Simulation summary

KGdN2H2 (space group R-3m) by HSE06 -> conventional cell volume (hexagonal axes) 239.4 Å³, number of atoms in the cell 18
KBiSn2O6 (space group Fm-3m) by PBE -> unit cell volume (Z = 4) 548.5 Å³, volume per atom 13.71 Å³
NbV2Ga3 (space group C2/m) by PBEsol -> volume of the unit cell (Z = 2) 172.3 Å³
cubic HfO2 (space group Fm-3m) by revPBE -> unit cell volume 134.2 Å³, number of formula units Z 4
KZn4(BO3)3 (space group P2/c) by vdW-DF-cx -> unit cell volume (34 atoms) 429.1 Å³
RbK3Mg2Sn2 (space group Pm) by r2SCAN -> unit cell volume 321.9 Å³, number of atoms in the cell 8, volume per atom 40.24 Å³
Zr2Cr3Si3H (space group P4/nmm) by r2SCAN -> unit-cell volume (18 atoms) 255.4 Å³
AlMo3O6 (space group R-3) by r2SCAN -> unit cell volume (hexagonal axes, Z = 6) 715.2 Å³
YOBr (space group P4/nmm) by r2SCAN -> volume of the conventional unit cell 126.7 Å³, number of formula units Z 2
Mo2S3 (space group P21/m) by PBE0 -> cell volume (10 atoms) 163.1 Å³
Hf2ScPdCu2Zn3 (space group Amm2) by PBEsol -> volume of the unit cell 285.2 Å³, number of formula units Z 2
Al4N2PAs (space group Pmm2) by PBEsol -> volume of the unit cell (Z = 1) 121.0 Å³
Cr2O3 (space group R-3c) by PBE -> unit-cell volume (hexagonal axes, 30 atoms) 291.9 Å³
skutterudite CoAs3 (space group Im-3) by LAK -> unit cell volume (Z = 8) 580.2 Å³
Ba3SrPd2Au (space group R3m) by PET-OMAD-S (machine-learned potential) -> volume of the conventional unit cell (hexagonal axes, 21 atoms) 668.0 Å³
Cu2Sn3SiN4 (space group P-42_1m) by r2SCAN+rVV10 -> conventional cell volume (80 atoms) 1447 Å³
SrCuPtSn2 (space group I-4m2) by PBEsol -> unit-cell volume (Z = 2) 227.7 Å³
Ag3Hf2F14 (space group C2/m) by r2SCAN -> unit cell volume 571.1 Å³, number of atoms in the cell 38
InGaBi2 (space group I-42d) by PBEsol -> unit-cell volume 551.7 Å³, number of formula units Z 4, volume per atom 34.48 Å³
ordered Mg0.5Zn0.5F2 (space group Cmmm) by LDA -> conventional cell volume 128.4 Å³, number of atoms in the cell 12
ZrTiSe4 (space group P21/m) by MACE-MPA-0+D3(BJ) (machine-learned potential) -> conventional cell volume 256.1 Å³, number of atoms in the cell 12
palladium dioxide (space group P4_2/mnm) by vdW-DF -> unit cell volume (Z = 2) 69.61 Å³
NaHoTe2 (space group R-3m) by r2SCAN+rVV10 -> unit-cell volume (hexagonal axes) 368.3 Å³, number of atoms in the cell 12
face-centered cubic palladium by PBE0 -> volume of the conventional unit cell 59.96 Å³, number of atoms in the cell 4